Task: estimate the PBEsol result for rhombohedral lithium hexafluorotantalate (LiTaF6) (R-3).
Answer: mean atomic volume 14.7 Å³/atom

Task: estimate the r2SCAN+rVV10 result for an ultrathin sheet of rhombohedral GeBi2Te4 (R-3m) (1-layer).
Answer: me* 0.11 mₑ

Task: estimate the r²SCAN result for orthorhombic CdBrF (Imma).
Answer: ΔHf -1.73 eV atom⁻¹

Q: What does r²SCAN give for tetragonal La4Mg (I4/m)?
A: The ΔHf is -0.03 eV atom⁻¹.